Computed values

formula, symmetry, method, remark, result
HfNbZrTiO8, Pm, r²SCAN, another spin order may be lower, total spin moment 1.00 μB/formula unit
NiBeB (nickel beryllium boride), Pnma, r²SCAN, -, total magnetic moment per formula unit 0.00 μ_B
Cd4SbP3, Pc, r2SCAN+rVV10, -, total spin moment per formula unit 0.00 μB
LuCdCI, P-3m1, r2SCAN+D4, -, magnetic moment 0.00 μB per formula unit
intermetallic MnFePd3Ni3, Pmmm, BLYP, another spin order may be lower, magnetic moment 9.51 μB per formula unit
Ge4TeSe3, R3m, r2SCAN+rVV10, -, magnetic moment per formula unit 0.00 μB
V5Se2S6, C2/m, r²SCAN, -, total spin moment 9.00 μB/formula unit
LiBiF6 (lithium hexafluorobismuthate), R-3, HSE06+D3, -, total magnetic moment 0.00 μB per formula unit
Sc4GaS3 (scandium gallium sulfide), I4/mmm, r²SCAN, -, magnetic moment per formula unit 0.00 μB
NaInI2, R-3m, r2SCAN+rVV10, -, magnetic moment per formula unit 0.00 μB
La10Sn3Te3 (lanthanum tin telluride), P-62m, r²SCAN, -, net magnetic moment 3.22 μB per formula unit
Ag2MnP2S6, C2/c, r2SCAN+rVV10, -, total magnetic moment per formula unit 0.00 μB
Co2RhNi3Cd6, Immm, HSE, another spin order may be lower, total magnetic moment 4.54 μB/formula unit
kagome-staircase nickel orthovanadate, -, HSE06+D3, D3 may have made this false, magnetic moment 2.00 μB/formula unit
TlNiAlF6 (thallium nickel aluminum fluoride), P312, HSE, -, magnetic moment 2.00 μB/formula unit
L10-ordered MnGa, -, OFR2, -, net moment per formula unit 2.5 μB